{"formula": "Zn4Ta2O9", "sg": "P-3c1", "xc": "r²SCAN", "remark": "without LO-TO splitting", "highest optical phonon frequency at Γ [cm^-1]": 815}
{"formula": "Ba2MnTeO6", "sg": "Fm-3m", "xc": "r²SCAN", "remark": "not the ground state; without LO-TO splitting", "highest optical phonon frequency at Γ [cm^-1]": 658}